Simulation summary

With r²SCAN, we obtain for In₆PtBa [P4/mmm] a number of electrons in occupied 5p states per In atom of 2.2 and a DOS-weighted average of E − EF over occupied In 5p states of -3.13 eV. With GGA-PBEsol, we obtain for a neutral vacancy on the palladium sublattice (V_Pd) (14-fold site) in InPd₃Sc₄ [R-3m] (32-atom supercell) a N(E) within ~0.4 eV of EF of 0.767 states/eV per atom.